DFT results

formula, symmetry, theory, unit cell volume (Z = 1) [Å³]
intermetallic Y₃CuAl₅, "P6̄2m, #189", r²SCAN, 182.4